Calculated properties

r2SCAN+rVV10 run on Ba2GaSnAs (P21/m) finished: elastic constant (C46) = -3.6 GPa
HSE06 run on layered monoclinic GeSe2, interstitial Ge (remark: further charges may be stable) finished: transition level above valence band (+2/0) = 1.17 eV, transition level below conduction band (+2/0) = 1.34 eV
r²SCAN run on BiIn3Au3Sb2 (11-20) surface (#156), 6.9 Å thick (remark: doubtful) finished: density of states within about 0.2 eV of the Fermi level = 0.228 states/eV per atom
r²SCAN run on Ta2Ni3Zn (P63/mmc) finished: field gradient Vzz (Ta) = -4.79 ×10²¹ V/m², field gradient's asymmetry (Ta) = 0.00, quadrupole coupling size (Ta) = 367 MHz, highest NQR line (Ta) = 78.6 MHz, field gradient Vzz (Ni) = 0.92 ×10²¹ V/m², field gradient's asymmetry (Ni) = 0.79
r²SCAN run on Pt2Sc5Te2 (#64) finished: nearest neighbours (Sc–Pt) = 2.73 Å, nearest neighbours (Sc–Te) = 3.02 Å
r2SCAN+SOC run on C12H26Br2CaN6O8 (#2) finished: valence spin splitting = 0.00 meV, valence spin splitting coefficient α = 0.00 eV Å, conduction spin splitting = 0.00 meV, conduction spin splitting coefficient α = 0.00 eV Å
LAK run on V2FeBaAgNaO8 (#156), biaxial ε_∥ = +1%, (0001) plane (remark: doubtful: a missing or small moment may come from starting with too little spin, or none) finished: theoretical smallest direct gap = 1.859 eV
r²SCAN run on TlPt3Pd5SrSi8 (#1) finished: magnetic moment = 0.00 μB/atom